Task: estimate the DFT-r2SCAN result for SrAl2Si2 in P-3m1.
Answer: sunlight absorbed by an opaque piece 58 %, daylight through a 10 nm film 30 %, width of hyperbolic range 0.00 eV and mean interband ε2 from 800 to 2500 nm 2.3

Q: What does r²SCAN+rVV10 give for SrAuSb in P6_3/mmc?
A: The sunlight absorbed by an opaque piece is 56 %, the daylight through a 10 nm film is 19 %, the width of hyperbolic range is 0.00 eV and the mean interband ε2 from 800 to 2500 nm is 8.0.

Q: What does r²SCAN+rVV10 give for Eu3InP3 in Pnma?
A: The sunlight absorbed by an opaque piece is 68 %, the daylight through a 10 nm film is 53 %, the width of hyperbolic range is 0.00 eV and the mean interband ε2 from 800 to 2500 nm is 9.8.

Q: What does DFT-r2SCAN give for Ca2AgAtO6 in R3?
A: The sunlight absorbed by an opaque piece is 76 %, the daylight through a 10 nm film is 76 %, the width of hyperbolic range is 0.00 eV and the mean interband ε2 from 800 to 2500 nm is 7.5.

Task: estimate the DFT-r2SCAN result for MgGeP in R-3m.
Answer: sunlight absorbed by an opaque piece 68 %, daylight through a 10 nm film 61 %, width of hyperbolic range 0.00 eV and mean interband ε2 from 800 to 2500 nm 6.8

Q: What does DFT-r2SCAN give for Ga6Ge5 in R-3c?
A: The sunlight absorbed by an opaque piece is 37 %, the daylight through a 10 nm film is 8 %, the width of hyperbolic range is 0.00 eV and the mean interband ε2 from 800 to 2500 nm is 24.

Q: What does r²SCAN+rVV10 give for Ag2ZnGeTe4 in I-42m?
A: The sunlight absorbed by an opaque piece is 69 %, the daylight through a 10 nm film is 58 %, the width of hyperbolic range is 0.00 eV and the mean interband ε2 from 800 to 2500 nm is 5.6.

Q: What does r²SCAN+rVV10 give for HgMnSe2 in R-3m?
A: The sunlight absorbed by an opaque piece is 53 %, the daylight through a 10 nm film is 32 %, the width of hyperbolic range is 0.00 eV and the mean interband ε2 from 800 to 2500 nm is 21.

Q: What does r²SCAN+rVV10 give for LaSb2P in Pm?
A: The sunlight absorbed by an opaque piece is 45 %, the width of hyperbolic range is 0.00 eV and the mean interband ε2 from 800 to 2500 nm is 36.

Q: What does r²SCAN+rVV10 give for BaSr2BiN in P4/mmm?
A: The sunlight absorbed by an opaque piece is 68 %, the daylight through a 10 nm film is 47 %, the width of hyperbolic range is 0.00 eV and the mean interband ε2 from 800 to 2500 nm is 1.8.

Q: What does r²SCAN+rVV10 give for LiBiSn2Se4 in P2/m?
A: The sunlight absorbed by an opaque piece is 46 %, the daylight through a 10 nm film is 20 %, the width of hyperbolic range is 0.00 eV and the mean interband ε2 from 800 to 2500 nm is 18.

Q: What does DFT-r2SCAN give for MgGaSb in Pnma?
A: The sunlight absorbed by an opaque piece is 41 %, the daylight through a 10 nm film is 8 %, the width of hyperbolic range is 0.00 eV and the mean interband ε2 from 800 to 2500 nm is 12.

Q: What does DFT-r2SCAN give for CrMnAs in P4/nmm?
A: The sunlight absorbed by an opaque piece is 53 %, the daylight through a 10 nm film is 28 % and the mean interband ε2 from 800 to 2500 nm is 20.

Q: What does r²SCAN+rVV10 give for CdSnSbAs in R3m?
A: The sunlight absorbed by an opaque piece is 60 %, the daylight through a 10 nm film is 40 %, the width of hyperbolic range is 0.00 eV and the mean interband ε2 from 800 to 2500 nm is 5.8.

Task: estimate the r²SCAN+rVV10 result for Eu4Bi2O in I4/mmm.
Answer: sunlight absorbed by an opaque piece 67 %, daylight through a 10 nm film 48 %, width of hyperbolic range 0.00 eV and mean interband ε2 from 800 to 2500 nm 10

Task: estimate the r²SCAN+rVV10 result for La2SnSe5 in Pbam.
Answer: sunlight absorbed by an opaque piece 67 %, daylight through a 10 nm film 50 %, width of hyperbolic range 0.00 eV and mean interband ε2 from 800 to 2500 nm 5.7